First-principles data

## tetragonal TiSiSb (P4/nmm, #129)
r2SCAN meta-GGA results
basal-plane ρe-ph at room temperature: 18.67 micro-ohm cm
phonon resistivity ρph parallel to c at room temperature: 56.49 micro-ohm cm
electron-phonon coupling strength λ: 0.339
mean free path of electrons at room temperature: 7.323 nm

## Sr5Mg (P4/mmm), on the lattice of Ca5Mg
DFT (PBEsol) results
remark: doubtful
basal-plane ρe-ph at room temperature: 62.43 micro-ohm cm
phonon resistivity ρph parallel to c at room temperature: 157.6 micro-ohm cm
electron-phonon coupling strength λ: 0.551
mean free path of electrons at room temperature: 5.145 nm